Calculated properties

Zr5N2 (space group C2/c, #15), (20-1) surface plane
functional: RPBE
remark: on the Zr side of (20−1), next to Zr
ΔE‡(H2O* dissociation, RPBE): 0.28 eV
RPBE transition-state energy for H2O dissociation: -0.428 eV
RPBE dissociative adsorption energy of H2O (adjacent fragments): -3.35 eV